{"compound": "BiInSeSn", "space_group": "P3m1, trigonal", "method": "HSE06+D3(BJ)", "calculated lowest direct band-gap energy E_dir [eV]": 0.367}
{"compound": "S6Sn2Te", "space_group": "P-31m, trigonal", "system": "freestanding sheet, 2 layers", "method": "r²SCAN+D3(BJ)", "cleavage energy [J m-2]": 0.29}
{"compound": "B2Co5Sc3", "space_group": "P4/mbm, tetragonal", "method": "r2SCAN meta-GGA", "occupation n_3d per Sc atom": 1.9, "Sc 3d-band center vs. E_F (occupied states) [eV]": -1.93, "occupation n_3d per Co atom": 7.9, "Co 3d-band center vs. E_F (occupied states) [eV]": -1.81, "occupation n_2p per B atom": 2.8, "B 2p-band center vs. E_F (occupied states) [eV]": -3.89}
{"compound": "AgBa2Ga3", "space_group": "Fmmm, orthorhombic", "system": "Sr_Ba center (next to 2 Ag and 10 Ga), 1 in 8", "method": "r2SCAN meta-GGA", "average DOS within approximately ±0.4 eV of the Fermi level [states/eV per atom]": 0.625}
{"compound": "MnPbSr2Te4", "space_group": "P2/m, monoclinic", "system": "on the lattice of Sr2CaPbTe4", "method": "optB88-vdW", "largest atomic spin magnetic moment [Bohr magnetons]": 4.353}
{"compound": "MgO4V2", "space_group": "C2/c, monoclinic", "method": "r²SCAN+U", "K/μ": 2.53, "longitudinal sound velocity [km/s]": 8.17, "transverse sound velocity [km/s]": 4.16, "average sound velocity [km/s]": 4.66, "T_Debye [K]": 631, "glass limit of κ_lat [W/(m·K)]": 1.9}
{"compound": "CaCuTi(PO4)3", "space_group": "R3c", "method": "r2SCAN meta-GGA", "C11 [GPa]": 212, "C12 [GPa]": 88.5, "C13 [GPa]": 94.0, "C33 [GPa]": 209, "C44 [GPa]": 60.8, "C14 [GPa]": -5.1}
{"compound": "Fe2GeY6", "space_group": "Immm, orthorhombic", "method": "r2SCAN meta-GGA", "maximum integrated spin magnetization within an atomic sphere [Bohr magnetons]": 2.41}
{"compound": "LaIrPF", "space_group": "P4/nmm", "method": "r2SCAN meta-GGA", "N(E_F) [per eV per atom]": 0.084}
{"compound": "MgIrZn", "space_group": "I4mm", "method": "PET-OMAD-S (machine-learned potential)", "K_0 [GPa]": 113}
{"compound": "BBe2HO4", "space_group": "Pbca, orthorhombic", "system": "hole-type charge carriers", "method": "r²SCAN+SOC", "Seebeck coefficient S at T = 300 K and doping concentration 1e+18 cm⁻³ [μV K⁻¹]": 644, "Seebeck coefficient S at T = 300 K and doping concentration 1e+19 cm⁻³ [μV K⁻¹]": 446, "Seebeck coefficient S at T = 300 K and doping concentration 1e+20 cm⁻³ [μV K⁻¹]": 252, "Seebeck coefficient S at T = 300 K and doping concentration 1e+21 cm⁻³ [μV K⁻¹]": 77}
{"compound": "CaFeO6Te", "space_group": "P312, trigonal", "method": "r²SCAN+U and PBEsol+U", "maximum polar-mode LO frequency ω_LO [cm⁻¹]": 698}
{"compound": "Co2Sb2TiV", "space_group": "P-4m2, tetragonal", "method": "PET-OMat-S (machine-learned potential)", "minimum optical phonon frequency ω_min at the Γ point (imaginary modes negative) [cm⁻¹]": 92.08}
{"compound": "Mo2V2W3", "space_group": "C2/m, monoclinic", "method": "r2SCAN meta-GGA", "distance between the nearest vanadium and molybdenum atoms [Å]": 2.65, "distance between the nearest vanadium and tungsten atoms [Å]": 2.67, "distance between the nearest tungsten and molybdenum atoms [Å]": 2.70}
{"compound": "AuGa2NaTe4", "space_group": "I-4, tetragonal", "method": "r²SCAN+rVV10", "magnetic moment [μB per atom]": 0.00}
{"compound": "F16Sn6Ti", "space_group": "C2/c, monoclinic", "method": "r²SCAN+rVV10", "occupation n_3d per Ti atom": 1.7, "centroid of the occupied Ti 3d PDOS (E_VBM = 0) [eV]": -5.41, "occupation n_5s per Sn atom": 1.7, "centroid of the occupied Sn 5s PDOS (E_VBM = 0) [eV]": -3.07, "occupation n_5p per Sn atom": 0.8, "centroid of the occupied Sn 5p PDOS (E_VBM = 0) [eV]": -3.51}
{"compound": "NaPt2S3", "space_group": "R-3m, rhombohedral", "method": "r2SCAN meta-GGA", "volume [Å³ per atom]": 20.6}
{"compound": "Ca2CsRbSb2", "space_group": "P4mm, tetragonal", "method": "MACE-MPA-0 (machine-learned potential)", "minimum optical phonon frequency ω_min at the Γ point (imaginary modes negative) [cm⁻¹]": 49.18}
{"compound": "CrRh2Te4", "space_group": "C2/m", "system": "(001) surface, ending in Te over Rh", "method": "r2SCAN meta-GGA", "perpendicular relaxation of the outermost tellurium atoms away from the slab's central plane [Å]": -0.18}
{"compound": "O8Si3Ti", "space_group": "C2/m, monoclinic", "method": "B3LYP", "calculated E_g [eV]": 3.85}
{"compound": "ordered Hf0.5Zr0.5O2", "space_group": "Pc, monoclinic", "system": "Si_Hf–Al_Hf complex, an ordered alloy", "method": "r2SCAN meta-GGA", "remark": "some electrons of Al_Hf–Si_Hf(-3) may be the host's own", "metastable E(2−/3−) - E_VBM [eV]": 4.07}
{"compound": "Ni5Pd", "space_group": "Cmmm, orthorhombic", "method": "DFT-LDA", "magnetic moment [μB per atom]": 0.57}
{"compound": "BaCoF4", "space_group": "Cc, monoclinic", "method": "r²SCAN+U", "energy above the hull (EAH) [meV per atom]": 2, "ρ [g/cm3]": 5.04, "experimental value": "BaCoF4 (Cmc21): density = 4.98 g/cm³ (single crystal)"}
{"compound": "AlN", "space_group": "R3m", "method": "r2SCAN meta-GGA", "remark": "signs depend on the cell's orientation", "piezoelectric strain coefficient d15 [pC/N]": 2.5, "piezoelectric strain coefficient d22 [pC/N]": -0.2, "piezoelectric strain coefficient d31 [pC/N]": 1.1, "piezoelectric strain coefficient d33 [pC/N]": -2.5}
{"compound": "C6H9N3S3", "space_group": "P63/m", "method": "r²SCAN+rVV10", "ρ [g/cm3]": 1.66}
{"compound": "cubic B7BrMn3O13", "system": "spins up-up-down", "method": "r2SCAN meta-GGA", "largest atomic spin magnetic moment [Bohr magnetons]": 4.173, "energy difference ΔE with respect to the FM-initialised solution [meV per Mn atom]": 0.211}
{"compound": "AgGaTe3Zn", "space_group": "C2221, orthorhombic", "method": "DD-r²SCANH with spin-orbit coupling", "calculated E_g [eV]": 1.25}
{"compound": "Pd2Ti", "space_group": "I4/mmm, tetragonal", "system": "+3% uniaxial strain along [100]", "method": "r2SCAN meta-GGA", "volume [Å³ per atom]": 15.2}
{"compound": "Ag3Ca2Sr", "space_group": "P4/mmm, tetragonal", "method": "r2SCAN meta-GGA", "mean Sr Bader volume [Å³]": 21.3, "mean Ca Bader volume [Å³]": 15.2, "mean Ag Bader volume [Å³]": 35.7}
{"compound": "B2In3O12Ta3", "space_group": "P-62m, hexagonal", "method": "r2SCAN meta-GGA", "K_0 [GPa]": 174}
{"compound": "AsO4Rh", "space_group": "I41md, tetragonal", "method": "r2SCAN meta-GGA", "ρ [g/cm3]": 6.70}
{"compound": "a-O66.67Ti33.33", "system": "Co_i center, mean over sites, Fermi level at the valence band's top, against fcc Co", "method": "r2SCAN meta-GGA", "remark": "the same calculation in HSE06 failed its lab check; a learned potential made the glass", "formation energy E^f[X^q] at q = +3 [eV]": -5.17, "formation energy E^f[X^q] at q = +2 [eV]": -4.11, "formation energy E^f[X^q] at q = +1 [eV]": -1.59, "formation energy E^f[X^q] at q = 0 [eV]": 1.26}